DFT results

HSE06+SOC run on SrCdGe [Pnma], electrons finished: Seebeck coefficient at 600 K (doping 1e+18 per cm³) = -40 μV/K, Seebeck coefficient at 600 K (doping 1e+19 per cm³) = -43 μV/K, Seebeck coefficient at 600 K (doping 1e+20 per cm³) = -65 μV/K, Seebeck coefficient at 600 K (doping 1e+21 per cm³) = -70 μV/K
HSE06+SOC run on Zn2SiO4 [I-42m], electrons finished: Seebeck coefficient at 600 K (doping 1e+18 per cm³) = -459 μV/K, Seebeck coefficient at 600 K (doping 1e+19 per cm³) = -265 μV/K, Seebeck coefficient at 600 K (doping 1e+20 per cm³) = -101 μV/K
HSE06+SOC run on Y3AgO6 [P-1], electrons finished: Seebeck coefficient at 600 K (doping 1e+18 per cm³) = -688 μV/K, Seebeck coefficient at 600 K (doping 1e+19 per cm³) = -490 μV/K, Seebeck coefficient at 600 K (doping 1e+20 per cm³) = -294 μV/K, Seebeck coefficient at 600 K (doping 1e+21 per cm³) = -118 μV/K
HSE06+SOC run on Zr2N2S [P6_3/mmc, hexagonal], electrons finished: Seebeck coefficient at 600 K (doping 1e+18 per cm³) = -537 μV/K, Seebeck coefficient at 600 K (doping 1e+19 per cm³) = -340 μV/K, Seebeck coefficient at 600 K (doping 1e+20 per cm³) = -156 μV/K, Seebeck coefficient at 600 K (doping 1e+21 per cm³) = -47 μV/K
r2SCAN+U+SOC run on barium hexafluoronickelate(IV) (BaNiF6) [R-3m, rhombohedral], holes finished: Seebeck coefficient at 600 K (doping 1e+18 per cm³) = 792 μV/K, Seebeck coefficient at 600 K (doping 1e+19 per cm³) = 594 μV/K, Seebeck coefficient at 600 K (doping 1e+20 per cm³) = 396 μV/K, Seebeck coefficient at 600 K (doping 1e+21 per cm³) = 210 μV/K
r2SCAN+SOC run on ZnGaAlTe2Se2 [P1, triclinic], electrons finished: Seebeck coefficient at 600 K (doping 1e+18 per cm³) = -526 μV/K, Seebeck coefficient at 600 K (doping 1e+19 per cm³) = -332 μV/K, Seebeck coefficient at 600 K (doping 1e+20 per cm³) = -173 μV/K, Seebeck coefficient at 600 K (doping 1e+21 per cm³) = -75 μV/K
r2SCAN+SOC run on La2Cu2O2TeSe [P4mm, tetragonal], holes finished: Seebeck coefficient at 600 K (doping 1e+18 per cm³) = 580 μV/K, Seebeck coefficient at 600 K (doping 1e+19 per cm³) = 384 μV/K, Seebeck coefficient at 600 K (doping 1e+20 per cm³) = 205 μV/K, Seebeck coefficient at 600 K (doping 1e+21 per cm³) = 87 μV/K
r2SCAN+SOC run on benitoite-type KCaP3O9, holes finished: Seebeck coefficient at 600 K (doping 1e+18 per cm³) = 770 μV/K, Seebeck coefficient at 600 K (doping 1e+19 per cm³) = 572 μV/K, Seebeck coefficient at 600 K (doping 1e+20 per cm³) = 373 μV/K, Seebeck coefficient at 600 K (doping 1e+21 per cm³) = 173 μV/K
HSE06+SOC run on MgZnTe2 [I-42d, tetragonal], holes finished: Seebeck coefficient at 600 K (doping 1e+18 per cm³) = 591 μV/K, Seebeck coefficient at 600 K (doping 1e+19 per cm³) = 394 μV/K, Seebeck coefficient at 600 K (doping 1e+20 per cm³) = 206 μV/K, Seebeck coefficient at 600 K (doping 1e+21 per cm³) = 72 μV/K
r2SCAN+SOC run on Sr2VN3 [Cmce, orthorhombic], electrons finished: Seebeck coefficient at 600 K (doping 1e+18 per cm³) = -608 μV/K, Seebeck coefficient at 600 K (doping 1e+19 per cm³) = -411 μV/K, Seebeck coefficient at 600 K (doping 1e+20 per cm³) = -221 μV/K, Seebeck coefficient at 600 K (doping 1e+21 per cm³) = -73 μV/K
r2SCAN+SOC run on Zn4TeSe3 [P-43m], electrons finished: Seebeck coefficient at 600 K (doping 1e+18 per cm³) = -328 μV/K, Seebeck coefficient at 600 K (doping 1e+19 per cm³) = -150 μV/K, Seebeck coefficient at 600 K (doping 1e+20 per cm³) = -48 μV/K
r2SCAN+SOC run on Lu(SeO3)F [P2_1/m, monoclinic], holes finished: Seebeck coefficient at 600 K (doping 1e+18 per cm³) = 759 μV/K, Seebeck coefficient at 600 K (doping 1e+19 per cm³) = 560 μV/K, Seebeck coefficient at 600 K (doping 1e+20 per cm³) = 362 μV/K, Seebeck coefficient at 600 K (doping 1e+21 per cm³) = 168 μV/K
HSE06+SOC run on LaGaOSe2 [Pca2_1, orthorhombic], holes finished: Seebeck coefficient at 600 K (doping 1e+18 per cm³) = 544 μV/K, Seebeck coefficient at 600 K (doping 1e+19 per cm³) = 348 μV/K, Seebeck coefficient at 600 K (doping 1e+20 per cm³) = 176 μV/K, Seebeck coefficient at 600 K (doping 1e+21 per cm³) = 86 μV/K
HSE06+SOC run on KScF4 [C2/m], holes (remark: The holes are so heavy that they may hop rather than move in bands, which the calculation assumes) finished: Seebeck coefficient at 600 K (doping 1e+18 per cm³) = 858 μV/K, Seebeck coefficient at 600 K (doping 1e+19 per cm³) = 660 μV/K, Seebeck coefficient at 600 K (doping 1e+20 per cm³) = 461 μV/K, Seebeck coefficient at 600 K (doping 1e+21 per cm³) = 262 μV/K
r2SCAN+SOC run on zinc tantalate (ZnTa2O6) [Imm2, orthorhombic], electrons finished: Seebeck coefficient at 600 K (doping 1e+18 per cm³) = -696 μV/K, Seebeck coefficient at 600 K (doping 1e+19 per cm³) = -498 μV/K, Seebeck coefficient at 600 K (doping 1e+20 per cm³) = -304 μV/K, Seebeck coefficient at 600 K (doping 1e+21 per cm³) = -121 μV/K
r2SCAN+SOC run on CsLuW2O8 [P2/c, monoclinic], holes (remark: The holes are so heavy that they may hop rather than move in bands, which the calculation assumes) finished: Seebeck coefficient at 600 K (doping 1e+18 per cm³) = 831 μV/K, Seebeck coefficient at 600 K (doping 1e+19 per cm³) = 632 μV/K, Seebeck coefficient at 600 K (doping 1e+20 per cm³) = 434 μV/K, Seebeck coefficient at 600 K (doping 1e+21 per cm³) = 238 μV/K
HSE06+SOC run on Ge5Te4Se [I4/mmm, tetragonal], electrons finished: Seebeck coefficient at 600 K (doping 1e+19 per cm³) = -304 μV/K, Seebeck coefficient at 600 K (doping 1e+20 per cm³) = -221 μV/K, Seebeck coefficient at 600 K (doping 1e+21 per cm³) = -104 μV/K
r2SCAN+SOC run on Mg2CdO3 [Cc, monoclinic], holes finished: Seebeck coefficient at 600 K (doping 1e+18 per cm³) = 811 μV/K, Seebeck coefficient at 600 K (doping 1e+19 per cm³) = 612 μV/K, Seebeck coefficient at 600 K (doping 1e+20 per cm³) = 414 μV/K, Seebeck coefficient at 600 K (doping 1e+21 per cm³) = 219 μV/K
r2SCAN+SOC run on yttrium oxyfluoride (YOF) [Pnma, orthorhombic], electrons finished: Seebeck coefficient at 600 K (doping 1e+18 per cm³) = -827 μV/K, Seebeck coefficient at 600 K (doping 1e+19 per cm³) = -629 μV/K, Seebeck coefficient at 600 K (doping 1e+20 per cm³) = -431 μV/K, Seebeck coefficient at 600 K (doping 1e+21 per cm³) = -233 μV/K
r2SCAN+SOC run on SnGe7Te8 [R3m, rhombohedral], holes (remark: The undoped crystal's own electrons and holes change the coefficient by 10 μV/K or more up to 10¹⁸ per cm³ at 600 K and up to 10¹⁹ at 900 K, and the second set's often at heavier doping and lower temperature too. Those values hang on the gap, and on giving electrons and holes the same relaxation time. r2SCAN usually makes a gap too narrow. HSE06 gives these bands a gap of 0.53 eV) finished: Seebeck coefficient at 600 K (doping 1e+18 per cm³) = 307 μV/K, Seebeck coefficient at 600 K (doping 1e+19 per cm³) = 362 μV/K, Seebeck coefficient at 600 K (doping 1e+20 per cm³) = 190 μV/K, Seebeck coefficient at 600 K (doping 1e+21 per cm³) = 48 μV/K
HSE06+SOC run on Ba2SiP2 [P2_1/c, monoclinic], holes finished: Seebeck coefficient at 600 K (doping 1e+18 per cm³) = 559 μV/K, Seebeck coefficient at 600 K (doping 1e+19 per cm³) = 364 μV/K, Seebeck coefficient at 600 K (doping 1e+20 per cm³) = 187 μV/K, Seebeck coefficient at 600 K (doping 1e+21 per cm³) = 81 μV/K
r2SCAN+SOC run on orthorhombic lithium magnesium nitride, holes finished: Seebeck coefficient at 600 K (doping 1e+18 per cm³) = 795 μV/K, Seebeck coefficient at 600 K (doping 1e+19 per cm³) = 597 μV/K, Seebeck coefficient at 600 K (doping 1e+20 per cm³) = 401 μV/K, Seebeck coefficient at 600 K (doping 1e+21 per cm³) = 217 μV/K
HSE06+SOC run on K2Zr(BO3)2 [R-3m], holes finished: Seebeck coefficient at 600 K (doping 1e+18 per cm³) = 688 μV/K, Seebeck coefficient at 600 K (doping 1e+19 per cm³) = 490 μV/K, Seebeck coefficient at 600 K (doping 1e+20 per cm³) = 293 μV/K, Seebeck coefficient at 600 K (doping 1e+21 per cm³) = 105 μV/K
r2SCAN+SOC run on Be2SeS [I-42d, tetragonal], holes finished: Seebeck coefficient at 600 K (doping 1e+18 per cm³) = 635 μV/K, Seebeck coefficient at 600 K (doping 1e+19 per cm³) = 438 μV/K, Seebeck coefficient at 600 K (doping 1e+20 per cm³) = 250 μV/K, Seebeck coefficient at 600 K (doping 1e+21 per cm³) = 107 μV/K